According to r2SCAN+rVV10, SrAg2NpCl8 (space group P-1) has an effective valence band density of states (300 K) of 3.2e+20 per cm³, an E(VB) − E(VB−1) in the spin channel of the valence-band maximum of 0.08 eV and an energy spacing ΔE between the α- and β-spin valence-band tops of 0.00 eV. According to r²SCAN, Li3Np2PuSe6 (space group C2/m) has an effective valence band density of states (300 K) of 6.5e+19 per cm³, an E(VB) − E(VB−1) in the spin channel of the valence-band maximum of 0.06 eV and an energy spacing ΔE between the α- and β-spin valence-band tops of 1.52 eV. At the r2SCAN+U level, VCu$_{3}$Cs$_{2}$F$_{12}$ (space group No. 12) shows an effective valence band density of states (300 K) of 6.9e+20 per cm³, an E(VB) − E(VB−1) in the spin channel of the valence-band maximum of 0.10 eV and an energy spacing ΔE between the α- and β-spin valence-band tops of 0.08 eV. According to r2SCAN+rVV10, Li2YNpCl8 (space group P2/m) has an effective valence band density of states (300 K) of 4.3e+20 per cm³, an E(VB) − E(VB−1) in the spin channel of the valence-band maximum of 0.15 eV and an energy spacing ΔE between the α- and β-spin valence-band tops of 2.46 eV. According to r²SCAN, BaRuAs$_{2}$O$_{8}$ (space group No. 147) has an effective valence band density of states (300 K) of 5.4e+20 per cm³, an E(VB) − E(VB−1) in the spin channel of the valence-band maximum of 1.71 eV and an energy spacing ΔE between the α- and β-spin valence-band tops of 0.59 eV. At the r2SCAN+U level, CsVS$_{2}$O$_{8}$ (space group No. 147) shows an effective valence band density of states (300 K) of 5.9e+20 per cm³, an E(VB) − E(VB−1) in the spin channel of the valence-band maximum of 0.09 eV and an energy spacing ΔE between the α- and β-spin valence-band tops of 1.56 eV. At the r2SCAN+rVV10 level, UK$_{2}$Br$_{6}$ (space group No. 162) shows an effective valence band density of states (300 K) of 8.7e+20 per cm³, an E(VB) − E(VB−1) in the spin channel of the valence-band maximum of 0.00 eV and an energy spacing ΔE between the α- and β-spin valence-band tops of 1.57 eV. At the r2SCAN+rVV10 level, C11H15CuN3O5 (space group P-1) shows an effective valence band density of states (300 K) of 1.1e+21 per cm³, an E(VB) − E(VB−1) in the spin channel of the valence-band maximum of 0.00 eV and an energy spacing ΔE between the α- and β-spin valence-band tops of 0.00 eV. According to r²SCAN, LiPuO$_{6}$P (space group No. 2) has an effective valence band density of states (300 K) of 9.1e+20 per cm³, an E(VB) − E(VB−1) in the spin channel of the valence-band maximum of 0.05 eV and an energy spacing ΔE between the α- and β-spin valence-band tops of 0.30 eV. According to r2SCAN+U, Cr$_{2}$MnNa$_{2}$O$_{6}$ (space group No. 12) has an effective valence band density of states (300 K) of 5.3e+20 per cm³, an E(VB) − E(VB−1) in the spin channel of the valence-band maximum of 0.01 eV and an energy spacing ΔE between the α- and β-spin valence-band tops of 0.05 eV. According to r²SCAN, YNpGe2O8 (space group I-4m2) has an effective valence band density of states (300 K) of 6.6e+20 per cm³, an E(VB) − E(VB−1) in the spin channel of the valence-band maximum of 0.00 eV and an energy spacing ΔE between the α- and β-spin valence-band tops of 0.73 eV. At the r2SCAN+rVV10 level, GdBrF$_{2}$ (space group No. 166) shows an effective valence band density of states (300 K) of 1.7e+20 per cm³, an E(VB) − E(VB−1) in the spin channel of the valence-band maximum of 0.00 eV and an energy spacing ΔE between the α- and β-spin valence-band tops of 0.04 eV. According to r2SCAN+rVV10, PaLaKS$_{4}$ (space group No. 74) has an effective valence band density of states (300 K) of 5.1e+20 per cm³, an E(VB) − E(VB−1) in the spin channel of the valence-band maximum of 0.00 eV and an energy spacing ΔE between the α- and β-spin valence-band tops of 2.21 eV. According to r2SCAN+U, AgCoCrF6 (space group P-31c) has an effective valence band density of states (300 K) of 4.5e+20 per cm³, an E(VB) − E(VB−1) in the spin channel of the valence-band maximum of 0.00 eV and an energy spacing ΔE between the α- and β-spin valence-band tops of 0.07 eV. At the r²SCAN level, RhIn$_{3}$Rb$_{3}$O$_{8}$ (space group No. 166) shows an effective valence band density of states (300 K) of 2.2e+20 per cm³, an E(VB) − E(VB−1) in the spin channel of the valence-band maximum of 0.00 eV and an energy spacing ΔE between the α- and β-spin valence-band tops of 0.21 eV. According to r2SCAN+U+rVV10, NiTlCsBr$_{6}$ (space group No. 149) has an effective valence band density of states (300 K) of 5e+20 per cm³, an E(VB) − E(VB−1) in the spin channel of the valence-band maximum of 0.00 eV and an energy spacing ΔE between the α- and β-spin valence-band tops of 0.14 eV. According to r2SCAN+rVV10, FrAmCl3 (space group I4/mcm) has an effective valence band density of states (300 K) of 1.9e+20 per cm³ and an E(VB) − E(VB−1) in the spin channel of the valence-band maximum of 0.00 eV. At the r2SCAN+rVV10 level, Np$_{2}$PaRb$_{2}$Se$_{6}$ (space group No. 12) shows an effective valence band density of states (300 K) of 1e+21 per cm³, an E(VB) − E(VB−1) in the spin channel of the valence-band maximum of 0.43 eV and an energy spacing ΔE between the α- and β-spin valence-band tops of 1.99 eV. According to r²SCAN, PuMnAc$_{2}$S$_{6}$ (space group No. 148) has an effective valence band density of states (300 K) of 9.7e+19 per cm³, an E(VB) − E(VB−1) in the spin channel of the valence-band maximum of 0.11 eV and an energy spacing ΔE between the α- and β-spin valence-band tops of 0.97 eV. According to r2SCAN+rVV10, PuMnRbS$_{3}$ (space group No. 63) has an effective valence band density of states (300 K) of 4.8e+19 per cm³, an E(VB) − E(VB−1) in the spin channel of the valence-band maximum of 0.00 eV and an energy spacing ΔE between the α- and β-spin valence-band tops of 0.75 eV. According to r2SCAN+U, Ni$_{2}$Ag$_{5}$F$_{12}$ (space group No. 12) has an effective valence band density of states (300 K) of 1.6e+21 per cm³, an E(VB) − E(VB−1) in the spin channel of the valence-band maximum of 0.00 eV and an energy spacing ΔE between the α- and β-spin valence-band tops of 0.01 eV. According to r2SCAN+U, MgCr$_{3}$O$_{13}$P$_{3}$ (space group No. 11) has an effective valence band density of states (300 K) of 5.1e+20 per cm³, an E(VB) − E(VB−1) in the spin channel of the valence-band maximum of 0.60 eV and an energy spacing ΔE between the α- and β-spin valence-band tops of 0.57 eV. At the r²SCAN level, CaAg2AlF8 (space group P2/m) shows an effective valence band density of states (300 K) of 6.3e+20 per cm³, an E(VB) − E(VB−1) in the spin channel of the valence-band maximum of 0.18 eV and an energy spacing ΔE between the α- and β-spin valence-band tops of 0.34 eV. At the r2SCAN+U+rVV10 level, VCuKBr$_{5}$ (space group No. 15) shows an effective valence band density of states (300 K) of 1.6e+19 per cm³, an E(VB) − E(VB−1) in the spin channel of the valence-band maximum of 0.07 eV and an energy spacing ΔE between the α- and β-spin valence-band tops of 0.24 eV. According to r2SCAN+U, Ta$_{2}$NiO$_{6}$ (space group No. 150) has an effective valence band density of states (300 K) of 5.8e+19 per cm³, an E(VB) − E(VB−1) in the spin channel of the valence-band maximum of 0.11 eV and an energy spacing ΔE between the α- and β-spin valence-band tops of 0.22 eV. According to r2SCAN+rVV10, K2SrNpS4 (space group P2/m) has an effective valence band density of states (300 K) of 1e+20 per cm³, an E(VB) − E(VB−1) in the spin channel of the valence-band maximum of 0.15 eV and an energy spacing ΔE between the α- and β-spin valence-band tops of 0.62 eV. At the r2SCAN+U level, V$_{4}$CrCuO$_{12}$ (space group No. 5) shows an effective valence band density of states (300 K) of 8.2e+20 per cm³, an E(VB) − E(VB−1) in the spin channel of the valence-band maximum of 0.40 eV and an energy spacing ΔE between the α- and β-spin valence-band tops of 0.11 eV. According to r2SCAN+rVV10, C$_{12}$H$_{8}$CuN$_{8}$NiO$_{4}$ (space group No. 15) has an effective valence band density of states (300 K) of 6.1e+20 per cm³, an E(VB) − E(VB−1) in the spin channel of the valence-band maximum of 0.00 eV and an energy spacing ΔE between the α- and β-spin valence-band tops of 0.25 eV. According to r2SCAN+rVV10, NiH3IO6·6H2O (space group Pc) has an effective valence band density of states (300 K) of 1.4e+21 per cm³, an E(VB) − E(VB−1) in the spin channel of the valence-band maximum of 0.00 eV and an energy spacing ΔE between the α- and β-spin valence-band tops of 0.30 eV. At the r2SCAN+rVV10 level, Sn$_{2}$PuTlBr$_{8}$ (space group No. 10) shows an effective valence band density of states (300 K) of 6.6e+20 per cm³, an E(VB) − E(VB−1) in the spin channel of the valence-band maximum of 0.00 eV and an energy spacing ΔE between the α- and β-spin valence-band tops of 0.47 eV. According to r2SCAN+rVV10, CeKSeS (space group No. 160) has an effective valence band density of states (300 K) of 2.5e+21 per cm³, an E(VB) − E(VB−1) in the spin channel of the valence-band maximum of 1.82 eV and an energy spacing ΔE between the α- and β-spin valence-band tops of 1.78 eV. According to r²SCAN, TlV5S8 (space group Cm) has an effective valence band density of states (300 K) of 3.5e+19 per cm³, an E(VB) − E(VB−1) in the spin channel of the valence-band maximum of 0.31 eV and an energy spacing ΔE between the α- and β-spin valence-band tops of 0.12 eV.